Simulation summary

Cu6SnO8 (space group Fm-3m, #225) / r2SCAN+U / absolute value of the spin moment μS at the Cu site (SOC included): 0.62 Bohr magnetons
RbCrSnS4 (space group Pm, #6) / r2SCAN+rVV10 / absolute value of the spin moment μS at the Cr site (SOC included): 2.76 Bohr magnetons
Zn3Cr4PaO12 (space group Im-3, #204) / r2SCAN+U / absolute value of the spin moment μS at the Cr site (SOC included): 2.20 Bohr magnetons
RbU2Se5 (space group Immm, #71) / r2SCAN+rVV10 / absolute value of the spin moment μS at the U site (SOC included): 1.58 Bohr magnetons
Na4MnNp3Se8 (space group R-3m, #166) / r2SCAN+rVV10 / absolute value of the spin moment μS at the Mn site (SOC included): 4.50 Bohr magnetons / absolute value of the spin moment μS at the Np site (SOC included): 3.35 Bohr magnetons
Cs2NpI5Br (space group I4mm, #107) / r2SCAN+U / absolute value of the spin moment μS at the Np site (SOC included): 2.91 Bohr magnetons
NiPdPt2 (space group P4/mmm, #123) / r²SCAN / absolute value of the spin moment μS at the Ni site (SOC included): 1.07 Bohr magnetons / absolute value of the spin moment μS at the Pd site (SOC included): 0.25 Bohr magnetons / absolute value of the spin moment μS at the Pt site (SOC included): 0.36 Bohr magnetons / total spin moment (SOC included): 1.93 μB per formula unit
Ta6Mn5Fe (space group Immm, #71) / r²SCAN / absolute value of the spin moment μS at the Fe site (SOC included): 1.32 Bohr magnetons
NaCuNpSe3 (space group Cmcm, #63) / r²SCAN / absolute value of the spin moment μS at the Np site (SOC included): 2.94 Bohr magnetons
Ca2YOsO6 (space group P21/c, #14) / r²SCAN / absolute value of the spin moment μS at the Os site (SOC included): 1.34 Bohr magnetons
NiPt6In (space group P4/mmm, #123) / r²SCAN / absolute value of the spin moment μS at the Ni site (SOC included): 1.15 Bohr magnetons
NiGaIO6 (space group P-31c, #163) / r²SCAN / absolute value of the spin moment μS at the Ni site (SOC included): 1.70 Bohr magnetons
Ba2SrY2Cu2PtO10 (space group C2/m, #12) / r²SCAN / absolute value of the spin moment μS at the Cu site (SOC included): 0.62 Bohr magnetons
KLiNpBr6 (space group P-31c, #163) / r2SCAN+rVV10 / absolute value of the spin moment μS at the Np site (SOC included): 2.82 Bohr magnetons
CePuRh2P2 (space group P-3m1) / r²SCAN / absolute value of the spin moment μS at the Ce site (SOC included): 0.36 Bohr magnetons / absolute value of the spin moment μS at the Pu site (SOC included): 4.35 Bohr magnetons
Na2FeSnO4 (space group P2/m, #10) / r2SCAN+U / absolute value of the spin moment μS at the Fe site (SOC included): 3.49 Bohr magnetons
Pb3Cr2(PO4)4 (space group P21/c, #14) / r2SCAN+U / absolute value of the spin moment μS at the Cr site (SOC included): 2.43 Bohr magnetons
KCe2I6 (space group P-31m, #162) / r2SCAN+U / absolute value of the spin moment μS at the Ce site (SOC included): 1.40 Bohr magnetons
Ca2CrTaO6 (space group C2/m, #12) / r2SCAN+U / absolute value of the spin moment μS at the Cr site (SOC included): 2.39 Bohr magnetons
KNaUF6 (space group P-3, #147) / r2SCAN+U / absolute value of the spin moment μS at the U site (SOC included): 1.60 Bohr magnetons
Co2IrPt3 (space group Cmmm, #65) / r²SCAN / absolute value of the spin moment μS at the Co site (SOC included): 2.21 Bohr magnetons / absolute value of the spin moment μS at the Ir site (SOC included): 0.56 Bohr magnetons / absolute value of the spin moment μS at the Pt site (SOC included): 0.36 Bohr magnetons / total spin moment (SOC included): 5.78 μB per formula unit
CoThI (space group P-3m1, #164) / r2SCAN+rVV10 / absolute value of the spin moment μS at the Co site (SOC included): 0.62 Bohr magnetons
RbCeTeSe (space group R3m, #160) / r2SCAN+rVV10 / absolute value of the spin moment μS at the Ce site (SOC included): 1.01 Bohr magnetons
Cs3Ce2ThTe6 (space group C2/m) / r2SCAN+rVV10 / absolute value of the spin moment μS at the Ce site (SOC included): 1.17 Bohr magnetons
NaCr2AmO8 (space group I-4m2, #119) / r²SCAN / absolute value of the spin moment μS at the Am site (SOC included): 5.17 Bohr magnetons / total spin moment (SOC included): 5.82 μB per formula unit
BaSc2Bi2 (space group I4/mmm, #139) / r2SCAN+rVV10 / absolute value of the spin moment μS at the Sc site (SOC included): 0.56 Bohr magnetons / total spin moment (SOC included): 1.88 μB per formula unit
Ba4PtHgI2 (space group P2/m, #10) / r2SCAN+rVV10 / absolute value of the spin moment μS at the Hg site (SOC included): 0.14 Bohr magnetons
CeGaTe2 (space group P21/m, #11) / r2SCAN+rVV10 / absolute value of the spin moment μS at the Ce site (SOC included): 1.00 Bohr magnetons
FeRhIrAl (space group F-43m, #216) / r²SCAN / absolute value of the spin moment μS at the Fe site (SOC included): 3.42 Bohr magnetons / absolute value of the spin moment μS at the Rh site (SOC included): 0.66 Bohr magnetons / absolute value of the spin moment μS at the Ir site (SOC included): 0.59 Bohr magnetons / total spin moment (SOC included): 4.61 μB per formula unit
BiCuTeO6 (space group Pc) / r²SCAN / absolute value of the spin moment μS at the Cu site (SOC included): 0.68 Bohr magnetons
ScZr2Au (space group P4mm, #99) / r²SCAN / absolute value of the spin moment μS at the Sc site (SOC included): 0.24 Bohr magnetons / total spin moment (SOC included): 0.81 μB per formula unit
Ba3UZr2O9 (space group P-3m1, #164) / r2SCAN+U / absolute value of the spin moment μS at the U site (SOC included): 1.54 Bohr magnetons / total spin moment (SOC included): 1.91 μB per formula unit